Computed values

We ran r²SCAN on Ba₂SrSn₂O₇ (space group I4/mmm) and found that its volume is 15.1 Å³/atom. We ran r²SCAN on Ca₂MgPd₃As₄ (space group P4̄m2) and found that its interband ε2 (0.5 eV) is 53, its interband ε2 (0.75 eV) is 33, its interband ε2 (1 eV) is 24, its interband ε2 (1.25 eV) is 18, its interband ε2 (1.5 eV) is 14 and its interband ε2 (2 eV) is 5.8.